| Formula | Space group | Functional | Volume of the conventional unit cell (12 atoms) [Å³] |
|---|---|---|---|
| silicon ditelluride (SiTe2) | P2_1/c, no. 14 | r2SCAN+D3(BJ) | 404.2 |